K2LaCl5 (Pnma, no. 62) was studied in r²SCAN+rVV10, where its C44 equals 18.0 GPa, its C55 equals 9.7 GPa and its C66 equals 15.3 GPa.
ZrAuZn4(10-10) surface (P6/mmm, no. 191) (top layer 2 Zn, then ZrAu) was studied in r²SCAN, where its average surface stress (fxx + fyy)/2 (positive in tension) equals 3.1 N/m.